First-principles data

We ran r²SCAN on NaBaRhH6 (space group F-43m) and found that its energy above hull is 0.0 meV/atom, its cohesive energy is 3.07 eV/atom and its density is 3.81 g/cm³.

We ran HSE06 + spin-orbit coupling on p-type carriers in Ba2SrCaSb2O (space group Immm, #71) and found that its Seebeck coefficient at 300 K (doping 1e+18 per cm³) is 376 μV/K, its Seebeck coefficient at 300 K (doping 1e+19 per cm³) is 192 μV/K and its Seebeck coefficient at 300 K (doping 1e+20 per cm³) is 58 μV/K.

We ran r²SCAN+U on Ni5FeO4(BO3)2 (space group Pmc21, #26) and found that its electrons per atom (filled shells, Ni 3d) is 8.2, its band centre from the valence band top (filled shells, Ni 3d) is -3.05 eV, its electrons per atom (filled shells, Fe 3d) is 5.7, its band centre from the valence band top (filled shells, Fe 3d) is -6.13 eV, its electrons per atom (filled shells, B 2p) is 1.0 and its band centre from the valence band top (filled shells, B 2p) is -5.70 eV.

We ran r²SCAN+D3(BJ) on C4H10Se (space group P1) (+1.5% biaxial strain in the (010) plane, other dimensions held) (remark: doubtful) and found that its mean electron effective mass is 1.04 electron masses.